Simulation summary

Crystal	Space group	Method	Remark	Result
CdMgSe2	P3m1	SevenNet-0 (machine-learned potential)	-	cell volume V 455.6 Å³; number of atoms in the cell 16; volume per atom 28.48 Å³
AgCu4Pd	F-43m	DFT (LDA)	-	unit-cell volume (Z = 4) 298.5 Å³; volume per atom 12.44 Å³
ZnPd2MgSr	I-4m2	DFT-r2SCAN	-	cell volume 207.5 Å³; number of atoms in the cell 10; volume per atom 20.75 Å³
Ga2GeO5	Cmcm	DFT-r2SCAN	-	unit cell volume (32 atoms) 342.0 Å³
Hf2N	P42/mnm	SevenNet-l3i5 (machine-learned potential)	-	volume of the conventional unit cell (6 atoms) 93.15 Å³; volume per atom 15.53 Å³
calcite (CaCO3)	-	MS2	-	volume of the unit cell (hexagonal axes) 369.9 Å³; number of atoms in the cell 30
SnSi4	Imm2	PET-MAD-S 1.6 (machine-learned potential)	-	volume of the unit cell (20 atoms) 454.6 Å³
Mg5Pd	P-62m	DFT-HSE06	-	unit-cell volume (Z = 1) 117.8 Å³
BiAsF10	P4/m	PBE+D3(BJ)	doubtful	unit cell volume 186.5 Å³; number of formula units Z 1
MoTaS2Te2	P-6m2	PBE+D3(BJ)	-	unit-cell volume (6 atoms) 126.5 Å³
YAgOSe	I41md	MACE-MPA-0+D3(BJ) (machine-learned potential)	-	cell volume V 300.4 Å³; number of atoms in the cell 16; volume per atom 18.78 Å³
IrZr	Pm-3m	rev-vdW-DF2	-	unit cell volume 35.56 Å³; number of atoms in the cell 2; volume per atom 17.78 Å³